Computed values

| Crystal | Space group | Case | Functional | Remark | Result |
|---|---|---|---|---|---|
| IrLaSr | P2_1/m, No. 11 | - | r2SCAN | - | bulk resistivity times mean free path along the axis where the product is largest 51.6 ×10⁻¹⁶ Ω m² |
| Cu12Bi12EuSr11S36 | Pm, No. 6 | - | r2SCANh | the magnetic order is undecided | highest magnetic moment on any atom 6.89 μB; net magnetization 0.05 T |
| AgGa2AsSe2 | I-4m2 | at 300 K | r2SCAN+rVV10 | - | heat-carrier mean free path (median) 10 nm; median heat-carrier speed 1.6 km/s; thermal-conductivity-weighted median phonon lifetime 5.2 ps |
| CuLuSrTeSe2 | Cmcm, No. 63 | - | r2SCAN+rVV10 | - | magnitude of the Lu quadrupole coupling constant 381 MHz; Lu NQR frequency ν_NQR (highest line) 79.3 MHz; Cu-site V_zz 1.78 ×10²¹ V/m²; electric field gradient asymmetry η at the copper nucleus 0.30; magnitude of the Cu quadrupole coupling constant 9.48 MHz; Cu NQR frequency ν_NQR (highest line) 4.81 MHz |